Simulation summary

1. YSc2Pd3 (P4/mmm): r2SCAN volume of the conventional unit cell 114.3 Å³, number of formula units Z 1, volume per atom 19.05 Å³
2. ZrMoN (P4/nmm): HSE06 volume of the unit cell 79.52 Å³, number of formula units Z 2
3. V<sub>4</sub>FeNi (P4/mmm): PET-OMat-S (machine-learned potential) unit cell volume 75.18 Å³, number of atoms in the cell 6
4. RuRhZnSn (F-43m): r2SCAN conventional cell volume 237.8 Å³, number of atoms in the cell 16
5. rutile SnO<sub>2</sub>: r2SCAN+rVV10 conventional cell volume (6 atoms) 72.00 Å³
6. AgAlGeS<sub>4</sub> (I-4): PBEsol cell volume V 306.8 Å³, number of atoms in the cell 14, volume per atom 21.91 Å³
7. Pb<sub>2</sub>CuO<sub>2</sub>Br (C2/m): r2SCAN+rVV10 unit cell volume 258.2 Å³, number of formula units Z 2, volume per atom 21.52 Å³
8. FrLiAl<sub>4</sub>Sb<sub>2</sub>Te<sub>4</sub> (C2): r2SCAN+D4 unit-cell volume (Z = 8) 3137 Å³
9. RaH2 (Fm-3m): r2SCAN volume of the unit cell 282.0 Å³, number of atoms in the cell 12, volume per atom 23.50 Å³
10. 2H-AgGaO<sub>2</sub>: PBEsol volume of the unit cell (8 atoms) 95.54 Å³, volume per atom 11.94 Å³
11. MnNi<sub>3</sub>Co (I4mm): r2SCAN conventional cell volume (Z = 2) 114.0 Å³, volume per atom 11.40 Å³
12. Zr<sub>3</sub>Fe (C2/m): r2SCAN volume of the unit cell (16 atoms) 323.2 Å³, volume per atom 20.20 Å³
13. YMoN<sub>3</sub> (C2/c): r2SCAN unit-cell volume 595.2 Å³, number of formula units Z 8
14. NbSn<sub>2</sub>Se<sub>2</sub>Te<sub>4</sub> (P3m1): r2SCAN+rVV10 volume of the conventional unit cell (9 atoms) 253.4 Å³
15. Ir<sub>2</sub>SnB<sub>2</sub> (I4/mmm): r2SCAN cell volume V (Z = 2) 129.7 Å³, volume per atom 12.97 Å³
16. HgZn<sub>4</sub>Te<sub>5</sub> (I-4): PET-OMat-S (machine-learned potential) volume of the conventional unit cell 617.2 Å³, number of formula units Z 2, volume per atom 30.86 Å³
17. LiMg<sub>2</sub>Ni<sub>3</sub> (P6<sub>3</sub>/mmc): r2SCAN conventional cell volume 158.3 Å³, number of formula units Z 2
18. FeCo<sub>2</sub>H<sub>2</sub> (P6<sub>3</sub>/mmc): PBE conventional cell volume 73.60 Å³, number of atoms in the cell 10
19. MgCdSnS<sub>3</sub> (P3m1): r2SCAN cell volume V (6 atoms) 125.5 Å³, volume per atom 20.92 Å³
20. Sr<sub>3</sub>Mg<sub>3</sub>Sn<sub>2</sub>O (P1): r2SCAN unit cell volume (9 atoms) 240.0 Å³
21. tetradymite-type Bi2Te2Se (R-3m): r2SCAN+rVV10 cell volume (hexagonal axes) 495.9 Å³, number of atoms in the cell 15
22. SiClF2 (P-1): r2SCAN+rVV10 volume of the conventional unit cell 302.9 Å³, number of formula units Z 4, volume per atom 18.93 Å³
23. Fe<sub>3</sub>Rh<sub>4</sub>Al (Im-3m): r2SCAN unit cell volume 213.8 Å³, number of formula units Z 2, volume per atom 13.36 Å³
24. Rb<sub>3</sub>(SH)S (P2<sub>1</sub>/c): r2SCAN+rVV10 volume of the conventional unit cell 734.6 Å³, number of atoms in the cell 24, volume per atom 30.61 Å³
25. Mg5VO6 (C2/m): r2SCAN+U unit cell volume (Z = 2) 227.0 Å³, volume per atom 9.460 Å³
26. TaSi<sub>2</sub>C<sub>3</sub> (Cmc2<sub>1</sub>): r2SCAN unit cell volume (Z = 4) 271.5 Å³
27. Ta3Mn3Ir3Al2Tl (Imm2): PBEsol cell volume V (Z = 2) 346.6 Å³
28. K<sub>6</sub>Hg<sub>3</sub>O (C2/m): LDA unit cell volume (Z = 2) 663.8 Å³
29. AlB2-type VB<sub>2</sub> (P6/mmm): r2SCAN volume of the unit cell (Z = 1) 23.25 Å³
30. CoNiPt5 (Amm2): r2SCAN cell volume (28 atoms) 399.0 Å³
31. wurtzite GaN (P6<sub>3</sub>mc): PBE conventional cell volume 47.04 Å³, number of atoms in the cell 4
32. Hg<sub>4</sub>MgZnSeTe<sub>5</sub> (Cm): HSE06 unit cell volume (24 atoms) 787.7 Å³